wurtzite ZnO (P63mc), +1% biaxial strain in the (0001) plane
functional: DFT (PBEsol)
electron effective mass: 0.14 electron masses
experiment: unstrained ZnO (wurtzite, P63mc): electron mass = 0.28 m_e (isotropic)

NiMn2Cr2Se6 (R-3)
functional: DFT (r2SCAN)
magnetic moment: 1.27 μB per atom

GaNbSi (P3212)
functional: DFT (r2SCAN)
density: 6.77 g/cm³
energy above competing phases: 136 meV/atom
cohesive energy: 4.98 eV/atom
states at Fermi level: 0.43 per eV per atom

Li2Si2O5 (Pbcn), neutral Si vacancy
functional: DFT (r2SCAN)
change of the net moment by a vacancy: 0.00 μB

GaN: GaN with 1 C, 1 O and 1 H added, and 2 Ga and 1 N removed, structure 652ec9
functional: PBEsol
energy from the start: -14.89 eV

Sc3Al2C2O2N (R-3m)
functional: DFT (r2SCAN)
formation energy: -1.95 eV per atom

Be4CuV (P-3m1)
functional: DFT-LDA
volume: 8.8 Å³ per atom

CFeSc (P42/mmc)
functional: DFT (r2SCAN)
density: 4.62 g/cm³
energy above competing phases: 110 meV/atom
cohesive energy: 5.73 eV/atom
states at Fermi level: 0.47 per eV per atom